DFT results

Formula & Functional & Remark & Electron barrier [eV] & Hole barrier [eV] \\
\hline
body-centered tetragonal In(001)/cubic RbCl(100) stack & r2SCAN+rVV10 with HSE06 band edges & this method failed a lab check: a barrier's change between two metals on one substrate & 2.90 & 3.40 \\